Computed values

PBEsol+SOC predicts that VCu3 (P63/mmc) (remark: not the ground state) has a mean density of states in a window of roughly ±0.2 eV centred on EF of 0.898 states/eV per atom, a maximum atom-resolved spin moment of 1.393 μB and a maximum absolute local orbital moment of 0.006 μB. r²SCAN+rVV10 with HSE06 band edges predicts that Fm-3m SrF2(111) on R3m Sb2TeSe2(0001) has an Ev(SrF2) - Ev(Sb2TeSe2) of -4.12 eV and an Ec(SrF2) - Ec(Sb2TeSe2) of 4.45 eV. r2SCAN gives Ce2FePt3Si4 (P-4m2) a total magnetic moment per atom of 0.00 μB per atom. r2SCAN predicts that TbPdSn (Pnma) has an enthalpy of formation of -0.99 eV/atom. PBEsol gives SnSb2O6 (C2/c) ((001)-plane biaxial strain: -1.6%) a ΔE vs. the undeformed cell of 4.954 meV/atom and an average in-plane stress (tensile positive) of -3.643 GPa. evGW@r²SCAN gives CsScTe2 (P63/mmc) a calculated Eg of 2.45 eV. r2SCAN gives stillwellite-type PrGeBO5 (P31) a peak center of the strongest Raman line of 401 cm^-1 and an average electronic permittivity εel of 3.43. r2SCAN gives Mg2GaTaN4 (Pmn21) a NN Ta–N separation of 1.93 Å, a NN Ga–N separation of 1.96 Å and a NN Mg–N separation of 2.06 Å. PBEsol predicts that Sr2Ag(101) (I4/mcm) (7.9-Å-thick slab) has a calculated Eg of 0.00 eV. HSE06 with spin–orbit coupling predicts that the InxGa1−xP (x = 0.4375)/Al0.75Ga0.25P0.8125Sb0.1875 heterojunction, pseudomorphic on GaAs(001) has an Ec(Al0.75Ga0.25P0.8125Sb0.1875) - Ec(In0.4375Ga0.5625P) of -0.274 eV, an Ev(In0.4375Ga0.5625P) - Ev(Al0.75Ga0.25P0.8125Sb0.1875) of -0.146 eV, a calculated energy gap of In0.4375Ga0.5625P of 1.955 eV and a calculated energy gap of Al0.75Ga0.25P0.8125Sb0.1875 of 1.535 eV. r2SCAN predicts that Ti6MnGe2 (P-62m) has an interband contribution to ε2 at 3 eV of 17 and an interband contribution to ε2 at 5 eV of 8.3. r²SCAN+U predicts that CaFeF6 (P-1) has a hole effective mass along a direction 5° from [11−1] of 2.5 mₑ, a hole effective mass along a direction 8° from [1−1−1] of 5.3 mₑ and a hole effective mass along a direction 16° from [1−11] of 34 mₑ.